First-principles data

Compound & Space group & Case & Functional & Remark & Result \\
\hline
AcCoNi4 intermetallic & No. 187 & (11-20) facet & DFT (PBEsol) & - & E_surf 1.76 J/m2 \\
MoOsBe & Ima2 & - & r2SCAN meta-GGA & - & rigidity modulus 165 GPa; Young modulus 418 GPa \\
SnP (tin phosphide) & No. 107 & - & r2SCAN meta-GGA & - & real relative permittivity (n² − k²) at 633 nm 15; imaginary part of the dielectric constant at a wavelength of 633 nm 12 \\
PtSnGe & F-43m & - & r2SCAN meta-GGA & - & Ge 4s orbital occupancy per atom 1.6; occupied Ge 4s band center relative to the Fermi level -8.60 eV; Ge 4p orbital occupancy per atom 2.6; occupied Ge 4p band center relative to the Fermi level -4.12 eV \\
SrZn2 intermetallic & No. 194 & - & r2SCAN meta-GGA & - & reflectance at 450 nm 59 %; reflectance at 550 nm 66 %; reflectance at 633 nm 65 %; reflectance at 650 nm 64 % \\
Y2Pd2In intermetallic & No. 127 & In_Pd–Pd_In double antisite, charge: 0 & r2SCAN meta-GGA & - & energy cost of swapping two nearby atoms 1.46 eV \\
SnB2TiS6 & No. 148 & -0.5% (0001) biaxial strain & DFT (PBEsol) & - & lowest Γ-point phonon frequency excluding acoustic modes (imaginary reported as negative) 33.29 cm⁻¹ \\
CaLa2Rh4Ga3 intermetallic & No. 115 & - & r2SCAN meta-GGA & - & real relative permittivity (n² − k²) at 633 nm 6.1; imaginary part of the dielectric constant at a wavelength of 633 nm 21 \\
Ni2TaAl & Fm-3m & - & r2SCAN meta-GGA & - & small-sphere absorption in water over the 400–700 nm range 9.9 μm²/μm³; small-sphere absorption in water over the 700–1350 nm range 7.6 μm²/μm³ \\
Ta5Mo4Rh & P4/mmm & - & r2SCAN meta-GGA & metallic, and in good metals electrons carry most of the heat & Pugh ratio (K/G) 2.99; speed of longitudinal sound waves 5.02 km s⁻¹; transverse sound velocity 2.41 km s⁻¹; average sound velocity 2.71 km s⁻¹; TD 317 K; lower limit of lattice thermal conductivity 0.84 W m⁻¹ K⁻¹ \\
LaAs2P & No. 6 & - & r2SCAN meta-GGA & - & √⟨u_a²⟩ of P at 298 K 0.081 angstrom; rms vibrational amplitude of P in the b direction at 298 K 0.085 angstrom; rms displacement of P along c at 298 K 0.093 angstrom \\
La5AgSn3 & P63/mcm & - & r2SCAN meta-GGA & - & electronic DOS at the Fermi energy 0.51 per eV per atom \\
amorphous 63.9Al2O3–36.1TiO2 (mol%) & - & - & r2SCAN+rVV10 & a learned potential made the glass & average BEC of Al 2.93 e; average BEC of O -2.00 e; average BEC of Ti 4.24 e \\
La6BiO12 (lanthanum bismuth oxide) & No. 148 & - & r2SCAN meta-GGA & - & unit-cell edge length a 10.46 angstrom; cell length c 9.963 angstrom; volumetric mass density 6.511 g cm⁻³; mean nearest-neighbour (NN) spacing 2.274 angstrom \\
C2H4AgN3S2 & No. 14 & - & r2SCAN+rVV10 & - & C44 8.5 GPa; C55 9.4 GPa; C66 13.7 GPa; C15 3.5 GPa; C25 4.4 GPa; C35 7.2 GPa \\
ordered Hg0.5Cd0.5Te & No. 115 & (100) facet, HgTe-terminated, with CdTe beneath, from the bulk band edges & r2SCAN+rVV10 & - & surface EA 5.02 eV \\
Sr5Ga6O14 & P21/c & Ga vacancy, site 4e at 0.39 0.06 0.21 & r2SCAN with HSE06 band edges & further charges may be stable & ZPL (h⁺ capture at q = -3) 2.40 eV; reorganization energy for hole capture by the q = -3 defect 0.91 eV; vertical emission energy for radiative hole capture by the -3 state 1.49 eV \\
C11H12N6O3 & No. 9 & - & r2SCAN+rVV10 & - & electron effective mass mn* (density of states) 6.6 m0; effective density of states in the conduction band at 300 K 4.3e+20 per cm³; energy separation to the next conduction band 0.02 eV; effective mass of a hole (m*h) 4.9 m0; mdh* 7.7 m0; effective density of states in the valence band at 300 K 5.4e+20 per cm³ \\
Ga3SbAs2 & No. 119 & - & PBEsol+D3 & - & mean atomic volume 24.7 Å3/atom \\
Ba2OsC2 & I4/mmm & - & r2SCAN meta-GGA & - & mean atomic volume 28.6 Å3/atom \\
SrCrRhP2 & I-4m2 & - & r2SCAN + SOC & - & m_orb(P) for M ∥ c 0.002 μB; orbital moment μL of P for spins parallel to the a axis 0.002 μB \\
Sc4Ru7As6 (scandium ruthenium arsenide) & No. 229 & - & r2SCAN meta-GGA & - & energy span of the magnon dispersion 111 meV \\
ScNbPt2Sn2 & Pmn21 & - & r2SCAN + SOC & The undoped crystal's own electrons and holes change the coefficient by 10 μV/K or more up to 10¹⁸ per cm³ at 600 K and up to 10¹⁹ at 900 K, and the second set's often at heavier doping and lower temperature too. Those values, of which some even have their sign reversed, hang on the gap, and on giving electrons and holes the same relaxation time. HSE06 gives these bands a gap of 0.88 eV & undoped electrical conductivity over relaxation time along the c axis at 300 K 4.4e-05 ×10¹⁸ per Ω m s; undoped electrical conductivity over relaxation time along the c axis at 600 K 0.031 ×10¹⁸ per Ω m s; undoped electrical conductivity over relaxation time along the c axis at 900 K 0.35 ×10¹⁸ per Ω m s \\
tetragonal Ga2AsP(100) [zincblende (110)]/rhombohedral AlF3(10-14) junction & - & - & r2SCAN+rVV10 with HSE06 band edges & - & valence band offset (film relative to the substrate) 7.02 eV; conduction band offset (film relative to the substrate) -1.97 eV \\